Calculations on Na$_3$VO$_4$·3H$_2$O (R3, rhombohedral) with r2SCAN yield a largest Pockels coefficient of 3.27 pm/V, a largest n3r of 13.8 pm/V and a largest n3r over the permittivity along the field of 2.09 pm/V. Calculations on BiYSe$_3$ (R3m, rhombohedral) with r2SCAN and r2SCAN+rVV10 yield a largest Pockels coefficient of 15.8 pm/V, a largest n3r of 427 pm/V and a largest n3r over the permittivity along the field of 30.6 pm/V. With r2SCAN, we obtain for Tb$_4$Na$_5$Si$_4$O$_{16}$F (I$\bar{4}$, tetragonal) a largest Pockels coefficient of 0.30 pm/V, a largest n3r of 1.52 pm/V and a largest n3r over the permittivity along the field of 0.13 pm/V. With r2SCAN, we obtain for wurtz-stannite ZnAg$_2$SiS$_4$ a largest Pockels coefficient of 2.72 pm/V, a largest n3r of 40.0 pm/V and a largest n3r over the permittivity along the field of 4.59 pm/V. Calculations on ZnAlBS4 (I-4) with r2SCAN yield a largest Pockels coefficient of 1.67 pm/V, a largest n3r of 19.5 pm/V and a largest n3r over the permittivity along the field of 2.48 pm/V. Calculations on SnGa$_2$MgN$_4$ (I$\bar{4}$2m, tetragonal) with r2SCAN yield a largest Pockels coefficient of 0.37 pm/V, a largest n3r of 5.02 pm/V and a largest n3r over the permittivity along the field of 0.50 pm/V. With r2SCAN and r2SCAN+rVV10, we obtain for W3MoTe2Se6 (P-6m2) a largest Pockels coefficient of 0.07 pm/V, a largest n3r of 4.74 pm/V and a largest n3r over the permittivity along the field of 0.29 pm/V. With r2SCAN, we obtain for Ag2SiS3 (Cc) a largest Pockels coefficient of 5.29 pm/V, a largest n3r of 78.5 pm/V and a largest n3r over the permittivity along the field of 8.55 pm/V. Calculations on Ta$_2$Ca$_3$Na$_2$O$_9$ (R32, rhombohedral) with r2SCAN yield a largest Pockels coefficient of 1.58 pm/V, a largest n3r of 9.33 pm/V and a largest n3r over the permittivity along the field of 0.81 pm/V. With r2SCAN, we obtain for NbInO$_4$ (Pnc2, orthorhombic) a largest Pockels coefficient of 8.00 pm/V, a largest n3r of 81.4 pm/V and a largest n3r over the permittivity along the field of 4.61 pm/V. With r2SCAN, we obtain for Na3Ca3GaP4 (P63mc) a largest Pockels coefficient of 2.58 pm/V, a largest n3r of 45.2 pm/V and a largest n3r over the permittivity along the field of 2.84 pm/V. With r2SCAN, we obtain for alpha-ZnP2 (P43212) a largest Pockels coefficient of 0.02 pm/V, a largest n3r of 0.63 pm/V and a largest n3r over the permittivity along the field of 0.06 pm/V.